Computed values

[r2SCAN+rVV10] Ag2ZnGeTe4 in I-4, (112) facet, terminated by a half layer of Te over 2 Te and Ag2ZnGe, from the bulk band edges: surface electron affinity = 4.86 eV
[r2SCAN meta-GGA] La3Au4Ga4 in Immm: absorption of a small sphere in water (400 to 700 nm) = 23 μm²/μm³, absorption of a small sphere in water (700 to 1350 nm) = 6.3 μm²/μm³